DFT results

monoclinic FePO4 (P21/c)
functional: hybrid DFT (HSE06)
volume of the conventional unit cell: 337.0 Å³
number of formula units Z: 4

InCaO2Cl (C2/m)
functional: DFT (r2SCAN)
volume of the conventional unit cell (20 atoms): 363.3 Å³

olivine-type magnesium thioaluminate
functional: r²SCAN+rVV10
volume of the conventional unit cell: 532.8 Å³
number of formula units Z: 4

InAuSTe (Cc)
functional: DFT (r2SCAN)
remark: doubtful: two programs disagree under PBEsol
volume of the conventional unit cell: 474.9 Å³
number of atoms in the cell: 16
volume per atom: 29.68 Å³

hcp In (P63/mmc)
functional: WC
volume of the conventional unit cell (2 atoms): 51.93 Å³

WNb4 (R-3m)
functional: r²SCAN+SOC
volume of the conventional unit cell (hexagonal axes): 262.6 Å³
number of atoms in the cell: 15

AgIr3Sr2Sb4 (P-4m2)
functional: DFT (r2SCAN)
volume of the conventional unit cell (Z = 1): 229.5 Å³

In6NiCo (P4/mmm)
functional: DFT (r2SCAN)
remark: doubtful
volume of the conventional unit cell (8 atoms): 164.8 Å³
volume per atom: 20.60 Å³

body-centered cubic titanium
functional: spline MEAM (force field)
volume of the conventional unit cell: 35.01 Å³
number of atoms in the cell: 2

LaRhSi2 (Pnma)
functional: DFT (r2SCAN)
volume of the conventional unit cell: 305.6 Å³
number of atoms in the cell: 16

PtP4F12 (I-43m)
functional: HSE06+D3
volume of the conventional unit cell: 551.8 Å³
number of formula units Z: 2
volume per atom: 16.23 Å³

Ti5Ga3O (P63/mcm)
functional: DFT (r2SCAN)
volume of the conventional unit cell: 259.6 Å³
number of formula units Z: 2

SnTiF8 (P-1)
functional: r²SCAN+rVV10
volume of the conventional unit cell: 254.4 Å³
number of formula units Z: 2
volume per atom: 12.72 Å³

CoFe2 (P-3m1)
functional: MEAM (force field)
volume of the conventional unit cell (Z = 1): 34.72 Å³
volume per atom: 11.57 Å³

Fe5GeSi4 (P212121)
functional: DFT (r2SCAN)
volume of the conventional unit cell: 450.8 Å³
number of atoms in the cell: 40
volume per atom: 11.27 Å³

Ti5ON4 (R-3m)
functional: DFT (r2SCAN)
volume of the conventional unit cell (hexagonal axes): 286.5 Å³
number of atoms in the cell: 30

MgYAu2 (Fm-3m)
functional: hybrid DFT (HSE06)
volume of the conventional unit cell: 331.1 Å³
number of atoms in the cell: 16

WAl2O6 (P42/mnm)
functional: DFT (r2SCAN)
volume of the conventional unit cell (Z = 2): 173.2 Å³

Ti3CuN (Pm-3m)
functional: DFT (r2SCAN)
volume of the conventional unit cell (5 atoms): 66.85 Å³

SnAg2BaSi (I4mm)
functional: DFT (LDA)
volume of the conventional unit cell: 226.1 Å³
number of atoms in the cell: 10

Cs2KYAs2 (Ibam)
functional: r²SCAN+rVV10
volume of the conventional unit cell: 917.3 Å³
number of atoms in the cell: 24
volume per atom: 38.22 Å³

hafnium disulfide (P63mc)
functional: DFT (LDA)
volume of the conventional unit cell: 126.3 Å³
number of atoms in the cell: 6
volume per atom: 21.05 Å³

Mo3CrB4 (Cm)
functional: DFT (r2SCAN)
volume of the conventional unit cell: 157.9 Å³
number of formula units Z: 2
volume per atom: 9.866 Å³

Ni3Sc2Si (P63/mmc)
functional: DFT (r2SCAN)
volume of the conventional unit cell (Z = 2): 163.4 Å³

Ag2MgGeO4 (I-4)
functional: DFT (PBEsol)
volume of the conventional unit cell: 217.7 Å³
number of formula units Z: 2

Ga2PSb (R3m)
functional: DFT (r2SCAN)
volume of the conventional unit cell (hexagonal axes, 12 atoms): 293.0 Å³

CrNi (Pmma)
functional: hybrid DFT (HSE06)
volume of the conventional unit cell: 42.55 Å³
number of atoms in the cell: 4

Zr5Ge3Te (P21/c)
functional: DFT (r2SCAN)
volume of the conventional unit cell: 732.2 Å³
number of formula units Z: 4
volume per atom: 20.34 Å³

Li8As2Po (Immm)
functional: DFT (r2SCAN)
volume of the conventional unit cell (Z = 2): 375.3 Å³

ZrHf15O32 (Im-3m)
functional: DFT (r2SCAN)
volume of the conventional unit cell: 1025 Å³
number of formula units Z: 2

InZn2La4 (R-3m)
functional: DFT (LDA)
volume of the conventional unit cell (hexagonal axes): 586.9 Å³
number of formula units Z: 3

D03 Ta3W
functional: DFT (PBEsol)
volume of the conventional unit cell: 273.4 Å³
number of atoms in the cell: 16